Formula; Space group; System; Theory; Result
tetragonal NaMnAs; P4/nmm, #129; -; r²SCAN; "valence-band hole effective mass within the ab plane 0.47 m₀; hole effective mass along the c axis 11 m₀"
scheelite-type NaBiW₂O₈; I-4, #82; -; r²SCAN; "formation energy relative to the convex hull 0.0 meV atom⁻¹; energy of cohesion 5.66 eV atom⁻¹; volumetric mass density 7.61 g cm⁻³; ΔHf (incl. SOC) -2.105 eV atom⁻¹"
CrB/GaN(000-1) stack; -; -; r²SCAN; specific interface energy γi 2.45 J/m²
orthorhombic FeNi₅Pt₆; Cmmm, #65; -; r2SCAN + SOC; magnetic polarization J (spin only) 0.75 T
orthorhombic KIn(TeO₃)₂; Pnma, #62; at 300 K; r²SCAN; "lattice thermal conductivity 1.5 W/m·K; lattice thermal conductivity κ_pure of isotopically pure material 1.5 W/m·K; polycrystalline lattice thermal conductivity (100 nm grain size) 1.3 W/m·K; phonon thermal diffusivity 0.73 mm²/s; volumetric heat capacity at constant volume 2.04 MJ/(m³ K); anharmonic phonon line width in % of frequency (heat-capacity-weighted average) 4.8"
orthorhombic Ru₆Al₅Ge; Cmmm, #65; -; r²SCAN; "modulus of rigidity (G) 120 GPa; Young's modulus E 306 GPa; Poisson coefficient 0.28; volumetric mass density 8.49 g cm⁻³; bulk modulus of elasticity 227 GPa; universal elastic anisotropy (AU) 0.07"
Si₀.₄₂Y₀.₃Al₀.₂₈O₁.₄₄₃N₀.₁₇₈ glass; -; -; a learned potential; "specific mass 3.504 g cm⁻³; atomic number density 77.264 atoms/nm³; cation coordination number (average) 4.854"
rhombohedral InGaAsP; R3m, #160; -; r2SCAN+rVV10; "donor level depth EC − ED (hydrogenic model) 4.9 meV; hydrogenic donor radius 110.0 Å; static dielectric constant for point-charge screening 13.3"
GaPSb (Sb fraction 0.6875)/InP heterojunction grown on InP(001); -; -; HSE06 + SOC; "hole barrier from the first layer into the second layer 0.881 eV; computed energy gap of the second layer 1.384 eV"
tetragonal YAu₂; I4/mmm, #139; -; MS2; volume 20.4 Å³/atom
Mg14ZnGa; P-6m2; -; r²SCAN; "unscreened Drude plasma energy 5.77 eV; lowest unscreened intraband plasma energy over electric-field directions 5.60 eV; lowest plasmon energy ħω_pl 11.30 eV; quasi-static Q_LSPR (−ε1/ε2) at 633 nm 2.6; percentage of solar radiation absorbed by an opaque slab 12 %; fraction of daylight transmitted by a 10-nm-thick film 19 %"
monoclinic OsC₃O₃I₂; C2/m, #12; -; r2SCAN+rVV10 shifted to the HSE06 gap; "threshold energy for direct absorption of 1 per micrometer 3.01 eV; computed absorption threshold measured from the band-gap energy 0.05 eV; threshold energy for direct absorption of 10 per micrometer 4.01 eV; direct absorption coefficient at 589 nm 0.00 per μm; ideal solar cell efficiency for a 0.5 μm thick absorber with direct absorption only 4.3 %"